[r²SCAN] GdB6 (Pm-3m): unit cell volume = 69.09 Å³, number of formula units Z = 1, volume per atom = 9.870 Å³